Simulation summary

At the Meep, on r2SCAN with the gap of HSE06 level, CsSbO3 (R-3) shows an efficiency of a flat lens's zone at 365 nm of 39 %. At the Meep, on r2SCAN with the gap of HSE06 level, InScTe3 (Cmc21) shows an efficiency of a flat lens's zone at 365 nm of 12.2 %.